r2SCAN+rVV10 run on AsSbS glass (atomic ratio As:Sb:S = 29:33:38) (remark: a learned potential made the glass) finished: phonon entropy S_ph (T = 300 K) = 4.62 k_B per atom, ZPE = 29.9 meV per atom
r2SCAN+rVV10 run on amorphous Zr34La31Mg24Hf11 oxynitride with 12% N (remark: a learned potential made the glass) finished: phonon entropy S_ph (T = 300 K) = 2.54 k_B per atom, ZPE = 62.6 meV per atom
r2SCAN+rVV10 run on Zr–Si–Hf–O glass (21 at.% Zr, 9.7 at.% Si, 2.7 at.% Hf and 66.7 at.% O) (remark: a learned potential made the glass) finished: phonon entropy S_ph (T = 300 K) = 2.08 k_B per atom, ZPE = 78.7 meV per atom
r2SCAN+rVV10 run on Al–Hf–O glass (32.6 at.% Al, 6.2 at.% Hf and 61.2 at.% O) (remark: a learned potential made the glass) finished: phonon entropy S_ph (T = 300 K) = 1.72 k_B per atom, ZPE = 87.1 meV per atom
r2SCAN+rVV10 run on SiB1.067C4.6 glass (density 2.917 g/cm³) (remark: a learned potential made the glass) finished: phonon entropy S_ph (T = 300 K) = 0.808 k_B per atom, ZPE = 138 meV per atom
r2SCAN+rVV10 run on Si–Al–O–N glass (36 at.% Si, 2.7 at.% Al, 31.9 at.% O and 29.4 at.% N) (remark: a learned potential made the glass) finished: phonon entropy S_ph (T = 300 K) = 1.41 k_B per atom, ZPE = 107 meV per atom
r2SCAN run on FeTiZr glass (atomic ratio Fe:Ti:Zr = 67:19:14) (remark: a learned potential made the glass; some cells are partly ordered) finished: phonon entropy S_ph (T = 300 K) = 3.78 k_B per atom, ZPE = 33.8 meV per atom
r2SCAN run on WMo glass (atomic ratio W:Mo = 55:45) (remark: a learned potential made the glass; some cells are partly ordered) finished: phonon entropy S_ph (T = 300 K) = 4.31 k_B per atom, ZPE = 28.2 meV per atom
r2SCAN+rVV10 run on Sn–Al–O glass (24.9 at.% Sn, 10.2 at.% Al and 65 at.% O) (remark: a learned potential made the glass) finished: phonon entropy S_ph (T = 300 K) = 2.13 k_B per atom, ZPE = 74.6 meV per atom
r2SCAN+rVV10 run on Zn–Sn–Ge–O glass (33.3 at.% Zn, 7.1 at.% Sn, 4 at.% Ge and 55.6 at.% O) (remark: a learned potential made the glass) finished: phonon entropy S_ph (T = 300 K) = 2.68 k_B per atom, ZPE = 62.2 meV per atom
r2SCAN+rVV10 run on Si–Ba–O glass (27 at.% Si, 9.5 at.% Ba and 63.5 at.% O) (remark: a learned potential made the glass) finished: phonon entropy S_ph (T = 300 K) = 2.16 k_B per atom, ZPE = 91.9 meV per atom
r2SCAN run on amorphous Fe51B26Co23 (remark: a learned potential made the glass) finished: phonon entropy S_ph (T = 300 K) = 2.81 k_B per atom, ZPE = 52.7 meV per atom
r2SCAN+rVV10 run on amorphous Ta32Zr31Hf25Si12 oxide (remark: a learned potential made the glass) finished: phonon entropy S_ph (T = 300 K) = 2.33 k_B per atom, ZPE = 73.5 meV per atom
r2SCAN+rVV10 run on Si–P–Ca–O glass (23.4 at.% Si, 5.8 at.% P, 4.8 at.% Ca and 66 at.% O) (remark: a learned potential made the glass) finished: phonon entropy S_ph (T = 300 K) = 1.82 k_B per atom, ZPE = 101 meV per atom
r2SCAN+rVV10 run on BN glass (atomic ratio B:N = 54:46, density 2.716 g/cm³) (remark: a learned potential made the glass) finished: phonon entropy S_ph (T = 300 K) = 0.735 k_B per atom, ZPE = 143 meV per atom
r2SCAN run on CoTaB glass (atomic ratio Co:Ta:B = 68:6:26) (remark: a learned potential made the glass) finished: phonon entropy S_ph (T = 300 K) = 2.89 k_B per atom, ZPE = 53.1 meV per atom
r2SCAN+rVV10 run on AsSbTeSe glass (atomic ratio As:Sb:Te:Se = 28:10:38:24) (remark: a learned potential made the glass) finished: phonon entropy S_ph (T = 300 K) = 5.56 k_B per atom, ZPE = 21.3 meV per atom
r2SCAN+rVV10 run on Ti–Pb–O glass (26.7 at.% Ti, 9.9 at.% Pb and 63.4 at.% O) (remark: a learned potential made the glass) finished: phonon entropy S_ph (T = 300 K) = 2.54 k_B per atom, ZPE = 67.3 meV per atom
r2SCAN+rVV10 run on Sn–Ga–O glass (27.3 at.% Sn, 7.3 at.% Ga and 65.5 at.% O) (remark: a learned potential made the glass) finished: phonon entropy S_ph (T = 300 K) = 2.31 k_B per atom, ZPE = 69.6 meV per atom
r2SCAN+rVV10 run on GeAsSe glass (atomic ratio Ge:As:Se = 22:47:31) (remark: a learned potential made the glass) finished: phonon entropy S_ph (T = 300 K) = 4.63 k_B per atom, ZPE = 28.3 meV per atom
r2SCAN+rVV10 run on amorphous Sb15Se85 (remark: a learned potential made the glass) finished: phonon entropy S_ph (T = 300 K) = 5.44 k_B per atom, ZPE = 23.0 meV per atom
r2SCAN+rVV10 run on Si–Al–Sr–O glass (26 at.% Si, 5.3 at.% Al, 4.3 at.% Sr and 64.3 at.% O) (remark: a learned potential made the glass) finished: phonon entropy S_ph (T = 300 K) = 1.85 k_B per atom, ZPE = 97.9 meV per atom
r2SCAN+rVV10 run on SiB1.381 glass (density 2.279 g/cm³) (remark: a learned potential made the glass) finished: phonon entropy S_ph (T = 300 K) = 1.61 k_B per atom, ZPE = 89.1 meV per atom
r2SCAN+rVV10 run on Si–Ca–O–N glass (35.6 at.% Si, 4.4 at.% Ca, 28.8 at.% O and 31.2 at.% N) (remark: a learned potential made the glass) finished: phonon entropy S_ph (T = 300 K) = 1.47 k_B per atom, ZPE = 105 meV per atom